Computed values

Cs2Co3TiF12 (space group No. 12) | r2SCAN (remark: another spin order may be lower) | total spin moment 2.95 μB per formula unit
Fe5Pt3Ni4 (space group Pm) | optB88-vdW (remark: another spin order may be lower) | net moment 17.08 μB/formula unit
MoRu3Co2 (space group No. 187) | r2SCAN+rVV10 (remark: another spin order may be lower) | total magnetic moment 3.65 μB per formula unit
CsGaS2-mC16 | vdW-DF3-opt2 | net magnetic moment 0.00 μB/formula unit